Simulation summary

According to hybrid DFT (HSE06), the (100) Sr2YAlS5 surface in Cmc2_1 (terminated by Sr2YAlS5 over Sr2YAlS5, from the bulk band edges) has a valence band maximum below the vacuum level of 5.78 eV.
At the DFT (r2SCAN) level, the (001) surface of Mg30CdZnO32 in P4/mmm (ending in Mg8O7 over O, from the bulk band edges) shows a valence band maximum below the vacuum level of 4.68 eV.
According to DFT (r2SCAN), KNa4CuO2Se in P4/mmm has a me* of 0.77 m₀.
According to DFT (r2SCAN), Ba2Ag3Ga in Imm2 has a bulk modulus B of 35.1 GPa.
According to r2SCAN+rVV10 with HSE06 band edges, a magnesium germanium nitride (100) (Pna2_1)/ScAlN2(110) (Pmc2_1) [wurtzite (10-10)] junction, coincidence cell 2 has a barrier height for holes going from MgGeN2 to ScAlN2 of -0.0935 eV and a barrier height for electrons going from ScAlN2 to MgGeN2 of -0.138 eV.
According to DFT (r2SCAN), Hf3Nb3Au2 in R32 has a ρ of 13.29 g cm⁻³, an average nearest-neighbour interatomic distance of 2.736 Å, a lattice parameter a of 7.497 Å, a unit cell dimension c of 9.303 Å, a Nb–neighbour distance averaged over the 14 closest atoms of 3.091 Å and a Hf–neighbour distance averaged over the 14 closest atoms of 3.099 Å.
At the r2SCAN with spin–orbit coupling level, electron carriers in RbBe2F5 in C2 shows a Seebeck coefficient at 600 K and a carrier concentration of 1e+18 cm⁻³ of -515 μV/K, a Seebeck coefficient at 600 K and a carrier concentration of 1e+19 cm⁻³ of -318 μV/K and a Seebeck coefficient at 600 K and a carrier concentration of 1e+20 cm⁻³ of -140 μV/K.
According to DFT (r2SCAN), Al2AsP in P-4m2 has a Frohlich constant for electrons of 0.239, a binding energy of the electron polaron of 13 meV, a polaron mass for electrons of 0.32 m₀, an αh of 0.353, an Eb (hole polaron) of 20 meV and a m* (hole polaron) of 0.57 m₀.